Calculated properties

Within PET-OMAD-S+D3(BJ) (machine-learned potential), SSeSi (Ima2) (remark: doubtful: it relaxed to a cell whose proportions differ from the given one's by over 8%) is found to have a min. optical phonon freq. at Γ (imag. as negative) of 65.21 1/cm. Au$_2$GeMgO$_4$ (I$\bar{4}$) (keeping the MgAg$_2$GeO$_4$ lattice) was studied in MACE-MPA-0 (machine-learned potential), where its min. optical phonon freq. at Γ (imag. as negative) equals -93.65 1/cm. Within LDA, α-CO (under 0.5 GPa) is found to have a min. optical phonon freq. at Γ (imag. as negative) of -40.83 1/cm. Within PET-OMat-S (machine-learned potential), ordered In$_{0.5}$Al$_{1.5}$BSb$_3$ (P3m1) is found to have a min. optical phonon freq. at Γ (imag. as negative) of 26.03 1/cm. Hf6Sn2As (P-62m) was studied in PET-OMat-S (machine-learned potential), where its min. optical phonon freq. at Γ (imag. as negative) equals 64.49 1/cm. CaLa$_2$O$_6$Sn (R3) (keeping the PbLa$_2$SnO$_6$ lattice) was studied in r2SCAN, where its min. optical phonon freq. at Γ (imag. as negative) equals 104.9 1/cm, its mean clamped-ion dielectric constant equals 4.011, its mean long-wavelength refractive index equals 2.003 and its linear birefringence (e-ray index minus o-ray index) equals -0.044. Within r2SCAN, I$_6$PoRb$_2$ (I4/m) is found to have a min. optical phonon freq. at Γ (imag. as negative) of 14.29 1/cm. GaIn$_4$N$_6$Y (C2/m) was studied in PBEsol, where its min. optical phonon freq. at Γ (imag. as negative) equals -100.2 1/cm. Within r2SCAN, BiNa$_2$O$_6$Ta (R3) (under 8 GPa) is found to have a min. optical phonon freq. at Γ (imag. as negative) of 75.27 1/cm, a mean clamped-ion dielectric constant of 4.828, a mean long-wavelength refractive index of 2.197 and a linear birefringence (e-ray index minus o-ray index) of 0.013. Within LDA, CaCu$_2$SiTe$_4$ (I$\bar{4}$2m) is found to have a min. optical phonon freq. at Γ (imag. as negative) of 14.32 1/cm. scheelite-type ScVO4 (I41/a) was studied in HSE06, where its min. optical phonon freq. at Γ (imag. as negative) equals 183.5 1/cm. ScTiP2 (R-3m) (at 10 GPa) was studied in PBEsol, where its min. optical phonon freq. at Γ (imag. as negative) equals 238.6 1/cm.